WBi6O12 (space group R-3, no. 148), C_O, frac. coords [0.04, 0.17, 0.88], Wyckoff symbol 18f; r2SCAN+rVV10 with HSE06 band edges (remark: further charges may be stable); charge-state transition level (3+/4+) referenced to the VBM 1.11 eV; charge-state transition level (3+/4+) under the CBM 2.22 eV; charge-state transition level (2+/3+) referenced to the VBM 1.25 eV; charge-state transition level (2+/3+) under the CBM 2.08 eV; charge-state transition level (2-/2+) referenced to the VBM 1.80 eV; charge-state transition level (2-/2+) under the CBM 1.52 eV